First-principles data

Q: What does r2SCAN+rVV10 give for Sc₂In₃UTe₆ (C2/m, no. 12)?
A: The Te 5p PDOS at EF (states/eV/Te atom) is 0.007.

Q: What does r2SCAN+rVV10 give for MgV₂O₅ (Cmcm, no. 63)?
A: The net magnetic moment μ is 0.00 μB/atom.

Task: estimate the PBEsol result for ScAl₅N₆ (P3m1, no. 156) ((0001)-plane biaxial strain: -1.5%).
Answer: lowest optical phonon frequency at Γ (imaginary shown as negative) 75.12 cm^-1, lattice thermal conductivity at 300 K, averaged over x, y and z 107.6 W/mK, κL (⊥ c, 300 K) 142.5 W/mK and orientation-averaged phonon thermal conductivity at 300 K for isotopically pure material 107.7 W/mK

Task: estimate the r2SCAN+SOC result for the (101) surface plane of BaAlGeF (P4/nmm, no. 129) (3.9 Å thick).
Answer: surface ionisation energy 3.39 eV

Q: What does r2SCAN with spin–orbit coupling give for holes in GaNbO4 (Pnc2)?
A: The S (900 K, doping 1e+18 cm⁻³) is 792 uV/K, the S (900 K, doping 1e+19 cm⁻³) is 594 uV/K, the S (900 K, doping 1e+20 cm⁻³) is 396 uV/K and the S (900 K, doping 1e+21 cm⁻³) is 202 uV/K.

Q: What does HSE06 give for fenaksite (KNaFeSi₄O₁₀)?
A: The high-frequency dielectric constant ε∞ is 2.40, the refraction index is 1.55, the birefringence Δn is 0.029, the optical reflectivity at photon energies below Eg is 0.046 and the clamped-ion polarisability is 17.8 Å³ per formula unit.
When it is measured, the refractive index is 1.56 (fenaksite, at 589 nm, middle principal value, natural sample).

Q: What does r2SCAN give for Na₂Mg₂FeH₈ (Pbam, no. 55) (T = 300 K)?
A: The κL along a in a single 100 nm grain is 4.2 W/mK, the grain-interior phonon thermal conductivity parallel to b at 100 nm grain size is 3.1 W/mK and the lattice contribution to the thermal conductivity along c within one grain of size 100 nm is 4.9 W/mK.

Q: What does r2SCAN give for BaIrZn₂ (Cmcm, no. 63)?
A: The C11 is 114 GPa, the C12 is 29.4 GPa, the C13 is 50.5 GPa, the C22 is 87.7 GPa, the C23 is 37.8 GPa and the C33 is 62.4 GPa.